formula	space group	method	total magnetic moment per atom [μB/atom]	observed
tetragonal NaCaBe2As4	P4mm	r2SCAN+rVV10	0.00	-
tetragonal Ba2TeCl3	I4/mmm	DFT-PBE	0.00	-
monoclinic RuPo2	P2_1/m	r2SCAN+rVV10	0.00	-
tetragonal LiBa2YPb2	P-4m2	DFT-PBE	0.00	-
orthorhombic PbThF6	Cmme	r2SCAN+rVV10	0.00	-
cubic Y3Pd20Si6	Fm-3m	DFT-r2SCAN	0.00	-
tetragonal Li5MnN4	P-4m2	DFT-r2SCAN	0.00	-
Au2SiS4	I222	r2SCAN+rVV10	0.00	-
orthorhombic ordered Hf0.5Zr0.5RuH3	Amm2	DFT-r2SCAN	0.00	-
orthorhombic KGa2	Imma	DFT-r2SCAN	0.00	-
tetragonal CsBr2Cl	P4/mmm	r2SCAN+rVV10	0.00	-
hexagonal Pd2MnGe	P6_3/mmc	DFT-r2SCAN	0.00	Pd2MnGe (Fm-3m): saturation moment per atom 0.8 μB